First-principles data

Formula & Symmetry & Theory & Result \\
\hline
tetragonal Sr-Ga compound Sr$_3$Ga & P4/mmm & HSE06 & unit cell volume 169.6 Å³; number of atoms in the cell 4 \\
monoclinic Nb-W compound Nb$_{10}$W & C2/m & PBEsol & conventional cell volume (Z = 2) 380.7 Å³ \\
MgCdTeS & Cm & r2SCAN0 & conventional cell volume 453.2 Å³; number of formula units Z 4; volume per atom 28.33 Å³ \\
monoclinic Ga$_6$Te$_2$Se$_3$S & Cm & PBE+D3(BJ) & volume of the unit cell 626.0 Å³; number of atoms in the cell 24 \\
cubic Ir-Sn compound IrSn$_2$ & Fm-3m & PBE & volume of the unit cell (Z = 4) 265.1 Å³; volume per atom 22.09 Å³ \\
orthorhombic gadolinium nickel silicide (Gd$_2$NiSi$_2$) & Amm2 & r2SCAN & unit-cell volume 402.6 Å³; number of atoms in the cell 20 \\
rhombohedral thallium arsenic selenide (Tl$_3$AsSe$_3$) & R3m & PBE & volume of the unit cell (hexagonal axes) 667.1 Å³; number of atoms in the cell 21; volume per atom 31.77 Å³ \\
trigonal platinum palladium nickel silicide (PtPdNi$_2$Si$_2$) & P3m1 & LDA & volume of the unit cell (Z = 1) 76.74 Å³ \\
monoclinic Hf$_3$TiMo$_2$C$_4$N$_2$ & C2 & TM & unit-cell volume (24 atoms) 265.6 Å³; volume per atom 11.06 Å³ \\
hexagonal Co-Pt-Al compound CoPtAl$_6$ & P-6m2 & RPBE & unit cell volume 123.8 Å³; number of formula units Z 1; volume per atom 15.48 Å³ \\
FeSi5 & I4/mcm & MS-PBEl & unit cell volume (24 atoms) 310.6 Å³ \\
trigonal platinum disulphide (PtS$_2$) & P-3m1 & PBE+D3(BJ) & unit-cell volume 51.67 Å³; number of formula units Z 1 \\